Computed values

Q: What does DFT-r2SCAN give for Rb₂PbSn₂Se₄ in C2/m?
A: The conventional cell volume (18 atoms) is 592.7 Å³.

Task: estimate the DFT-r2SCAN result for BaCa₂Cu in Cmcm.
Answer: cell volume (Z = 4) 605.1 Å³

Task: estimate the DFT-PBEsol result for ordered AlP₀.₅As₀.₅ in Pm.
Answer: cell volume 86.81 Å³, number of atoms in the cell 4 and volume per atom 21.70 Å³

Q: What does r2SCAN-L give for CsK₂OCl in P4/mbm?
A: The unit cell volume (Z = 2) is 294.4 Å³.

Task: estimate the rVV10 result for SnI₂ in C2/m.
Answer: cell volume (Z = 2) 247.7 Å³

Task: estimate the HSE06+D3 result for Cr₂N in P-31m.
Answer: unit cell volume 95.13 Å³ and number of formula units Z 3

Q: What does DFT-r2SCAN give for Li₆ZnO₄ in P4₂/nmc?
A: The conventional cell volume is 194.5 Å³ and the number of atoms in the cell is 22.

Task: estimate the WC result for Mg₄PtPd₂Ag in R-3m.
Answer: unit cell volume (hexagonal axes, 24 atoms) 386.6 Å³

Q: What does DFT-HSE06 give for CuBC4N4 in P-43m?
A: The unit-cell volume is 161.1 Å³ and the number of formula units Z is 1.

Q: What does DFT-r2SCAN give for Zr₃Fe₄Ge₂Si₂ in Immm?
A: The unit-cell volume (Z = 2) is 333.3 Å³ and the volume per atom is 15.15 Å³.

Q: What does GFN1-xTB (tight binding) give for GeSi₃C₄ in Pmm2?
A: The volume of the conventional unit cell is 127.3 Å³, the number of formula units Z is 1 and the volume per atom is 15.91 Å³.

Q: What does r2SCAN+rVV10 give for YCuW₂O₈ in P2/c?
A: The unit cell volume is 286.8 Å³ and the number of formula units Z is 2.

Q: What does DFT-r2SCAN give for Ga₂Al₂PSb₃ in Amm2?
A: The cell volume is 429.2 Å³, the number of atoms in the cell is 16 and the volume per atom is 26.82 Å³.

Q: What does DFT-r2SCAN give for Ta₄Ru in I4/m?
A: The unit-cell volume is 170.1 Å³ and the number of formula units Z is 2.

Task: estimate the DFT-PBEsol result for diamond-structure Pb.
Answer: cell volume 328.4 Å³ and number of atoms in the cell 8

Task: estimate the DFT-r2SCAN result for Ge₃AsO₈ in Immm.
Answer: conventional cell volume (24 atoms) 234.5 Å³